Computed values

Crystal & Space group & Method & Bulk modulus B [GPa] \\
\hline
tetragonal RhCu5Au2 & I4/mmm & r2SCAN meta-GGA & 171 \\